crystal, space group, method, remark, result
LiVO2(TeO3), P212121, DFT (r2SCAN), signs depend on the cell's orientation, r41 (ionic) -6.21 pm/V; r52 (ionic) -3.74 pm/V; r63 (ionic) -2.49 pm/V
KYP4O12, P21, DFT (r2SCAN), signs depend on the cell's orientation, r43 (ionic) -0.59 pm/V; r32 (ionic) -0.46 pm/V; r22 (ionic) -0.55 pm/V; r41 (ionic) 0.11 pm/V; r12 (ionic) -0.10 pm/V; r52 (ionic) 0.06 pm/V